Calculated properties

* Y2Zn2In (No. 65): DFT (r2SCAN) volume 22.6 Å3/atom
* Ba(OH)2·3H2O (No. 62): r2SCAN+rVV10 average Ba Bader charge 1.68 e, average O Bader charge -1.31 e, average H Bader charge 0.61 e
* BaSi2O2N2(010) (No. 60), outermost layer N, subsurface Si, from the bulk band edges: hybrid DFT (HSE06) conduction band minimum below the vacuum level 1.09 eV
* C16H22Ce2O14P4 (No. 2): r2SCAN+rVV10 single-crystal elastic constant C11 45.2 GPa, single-crystal elastic constant C12 25.6 GPa, single-crystal elastic constant C13 20.8 GPa, single-crystal elastic constant C22 61.6 GPa, single-crystal elastic constant C23 25.6 GPa, single-crystal elastic constant C33 61.2 GPa
* CuSnSbSe3 (No. 11), mobile electrons: HSE06 + SOC 900 K Seebeck coefficient when doped to 1e+18 carriers per cubic centimeter -88 μV/K, 900 K Seebeck coefficient when doped to 1e+19 carriers per cubic centimeter -406 μV/K, 900 K Seebeck coefficient when doped to 1e+20 carriers per cubic centimeter -298 μV/K, 900 K Seebeck coefficient when doped to 1e+21 carriers per cubic centimeter -120 μV/K
* hafnon (hafnium orthosilicate), ε_biax = -1.5% in the (001) plane: DFT (PBEsol) computed band-gap energy 5.46 eV [measured: unstrained HfSiO4 (amorphous): band gap = 6.0 eV]
* AgPtAsS2 (Cmc21): r2SCAN + SOC (remark: The undoped crystal's own electrons and holes change the coefficient by 10 μV/K or more up to 10¹⁸ per cm³ at 300 K, up to 10¹⁹ at 600 K and up to 10²⁰ at 900 K, and the second set's often at heavier doping and lower temperature too. Those values, of which some even have their sign reversed, hang on the gap, and on giving electrons and holes the same relaxation time. r2SCAN usually makes a gap too narrow. HSE06 gives these bands a gap of 0.69 eV) Sc (undoped, 300 K) -339 μV/K, Sc (undoped, 600 K) -236 μV/K, Sc (undoped, 900 K) -175 μV/K
* NaNdSe2 (No. 166): hybrid DFT (HSE06) (remark: 4f levels left out) computed band-gap energy 2.52 eV
* Zr4InBiN2 (No. 187): DFT (r2SCAN) ωp 4.41 eV, rms electron group velocity at EF 4.82 ×10⁵ m/s, ρλ 13.1 ×10⁻¹⁶ Ω m², smallest principal plasma frequency 2.18 eV, highest plasma frequency ωp in any direction 5.18 eV, electrical resistivity times electron mean free path (ρ·λ) for transport along the best axis 9.54 ×10⁻¹⁶ Ω m²
* ScTi3N4 (No. 65): phonons alone in PBEsol, at 300 K electron MFP at 300 K 4.9 nm
* ScBr2I (C2/m), at 2 GPa: PET-OMat-S+D3(BJ) (machine-learned potential) lowest zone-center optical phonon frequency (negative if imaginary) 46.02 cm^-1
* Ag3CuF6 (No. 2): r2SCAN+U E_f -1.42 eV atom⁻¹